First-principles data

Compound & Space group & Method & Remark & Result \\
\hline
Ge6Ta5V5 & Amm2 & r2SCAN meta-GGA & - & conventional cell volume (Z = 2) 483.5 Å³ \\
BiO6Pb2Sc & Fm-3m & TM & - & volume of the unit cell (40 atoms) 571.6 Å³ \\
Al5Ga6MgNb3O24 & Cm & r2SCAN meta-GGA & - & unit cell volume 858.8 Å³; number of formula units Z 2 \\
Co2LiO10P3 & P2_1/m & r2SCAN+U & - & cell volume V 347.8 Å³; number of formula units Z 2 \\
GeSiC2 & P-6m2 & GFN1-xTB (tight binding) & doubtful: it relaxed to a cell whose proportions differ from the given one's by over 8% & cell volume 73.00 Å³; number of atoms in the cell 4 \\
AsCuO4 & C2/m & r2SCAN+rVV10 & - & unit-cell volume (Z = 2) 125.4 Å³ \\
Co4GeHf2Si3 & Amm2 & SevenNet-l3i5 (machine-learned potential) & - & unit cell volume 273.2 Å³; number of atoms in the cell 20 \\
Mg7Se3Te4 & R3m & HSE06 hybrid DFT & - & conventional cell volume (hexagonal axes, Z = 3) 1279 Å³ \\
K2O7Tl2V2 & P-3m1 & r2SCAN meta-GGA & - & volume of the unit cell 230.2 Å³; number of atoms in the cell 13 \\
ZnGaAlTe4 & I-4 & r2SCAN+rVV10 & - & volume of the conventional unit cell 423.1 Å³; number of formula units Z 2 \\
CaKNaSn & P-3m1 & r2SCAN meta-GGA & - & unit cell volume (Z = 2) 290.9 Å³; volume per atom 36.36 Å³ \\
HgSSeZn & P3m1 & PET-OMAD-S (machine-learned potential) & - & unit cell volume (4 atoms) 95.01 Å³ \\
Rb2SeTe2Tl2 & C2/m & r2SCAN+rVV10 & - & cell volume (14 atoms) 559.0 Å³ \\
B2GaMg2Rh5 & P4/mbm & r2SCAN meta-GGA & - & unit cell volume 253.4 Å³; number of formula units Z 2; volume per atom 12.67 Å³ \\
CuRbTe & P6_3/mmc & r2SCAN+rVV10 & - & conventional cell volume 181.1 Å³; number of atoms in the cell 6; volume per atom 30.19 Å³ \\
Ag2F7InNi & Imma & PBE+U & - & volume of the conventional unit cell (Z = 4) 653.0 Å³ \\
MgO3Zn2 & I-4m2 & r2SCAN meta-GGA & - & unit cell volume 142.0 Å³; number of atoms in the cell 12; volume per atom 11.84 Å³ \\
Zr2Ti3Ge5O15 & Pmm2 & r2SCAN meta-GGA & - & conventional cell volume 327.2 Å³; number of formula units Z 1 \\
GeRb2Se3 & C2/m & DFT (PBEsol) & - & volume of the conventional unit cell (24 atoms) 813.3 Å³ \\
BiLiS2 & I4_1/amd & r2SCAN+rVV10 & - & unit cell volume (Z = 4) 340.6 Å³ \\
O18Se5Sr2V3 & Pnma & r2SCAN+D3 & - & unit cell volume (Z = 4) 1593 Å³; volume per atom 14.22 Å³ \\
CdCu2Se3SiTe & Cm & r2SCAN meta-GGA & - & unit-cell volume (16 atoms) 379.7 Å³; volume per atom 23.73 Å³ \\
As2EuTi & R-3m & r2SCAN meta-GGA & - & volume of the conventional unit cell (hexagonal axes, Z = 3) 262.0 Å³ \\
CsSc20S22 & Pmm2 & r2SCAN+rVV10 & - & volume of the conventional unit cell (43 atoms) 831.2 Å³ \\